| compound | symmetry | case | observed | functional | remark | ΔEf [eV/atom] |
|---|---|---|---|---|---|---|
| ordered InGaTe₀.₅S₂.₅ | #8 | - | - | BEEF-vdW | - | -0.60 |
| Mo₂NiPt₃ | #8 | - | - | DFT-r2SCAN | - | -0.30 |
| SrAlInGe₂O₈ | #143 | - | - | DFT-PBEsol | - | -2.12 |
| defect chalcopyrite CdGa₂S₄ | - | - | - | r²SCAN+D4 | - | -0.85 |
| CaWMo₂S₄ | #2 | - | - | r²SCAN+rVV10 | - | -1.10 |
| Sc₃PS₂ | #71 | - | - | BEEF-vdW | doubtful: it includes the strain energy of another functional's geometry | -1.82 |
| CrTiS4 | P2/m | - | - | r²SCAN+rVV10 | - | -1.12 |
| antifluorite Na₂Se | - | - | formation enthalpy -343.2 kJ/mol, or -1.186 eV/atom | PET-MAD-S 1.6+D3(BJ) (machine-learned potential) | - | -1.30 |
| KLi2SbS4 | I-42m | - | - | DFT-HSE06 | - | -0.97 |
| FeB₄ | #71 | - | - | DFT-r2SCAN | - | -0.07 |
| LaY₃Mg | #12 | - | - | DFT-r2SCAN | - | -0.02 |
| Cs2Li2CoO4 | P-1 | - | - | r²SCAN+U | - | -1.61 |
| Bi₃InSb₂Te₉ | #8 | two-dimensional (2D) nanosheet, 1 monolayer | - | HSE06+D3(BJ) | doubtful: it includes the strain energy of another functional's geometry | -0.09 |
| Ga5PBi3Sb | Imm2 | - | - | DFT-PBEsol | - | -0.01 |
| NbW2RuC4 | Cmm2 | - | - | PET-OMat-S (machine-learned potential) | - | -0.04 |
| PbSnGePAs | #1 | - | - | DFT-PBEsol | doubtful: it relaxed to a cell whose proportions differ from the given one's by over 8% | 0.05 |
| beta-PbO₂ | #136 | - | formation enthalpy -274 kJ/mol, or -0.947 eV/atom (298 K) | RPBE | - | -0.65 |
| Sr2TeF2 | I4/mmm | - | - | DFT-HSE06 | - | -3.20 |
| μ-Nb₆Co₇ | - | - | - | DFT-r2SCAN | - | -0.08 |
| As₂S₂Se | #160 | - | - | r²SCAN+rVV10 | - | -0.13 |
| ordered YSc₃Sb₀.₅As₃.₅ | #44 | - | - | DFT-r2SCAN | - | -1.57 |
| Hf2PtNiSi4 | Pm | - | - | PET-OMat-S (machine-learned potential) | - | -0.57 |
| In4GeP2Te | I-42m | - | - | LAK | doubtful: it includes the strain energy of another functional's geometry | -0.34 |
| LaCuSnS₃ | #11 | - | - | DFT-r2SCAN | - | -1.17 |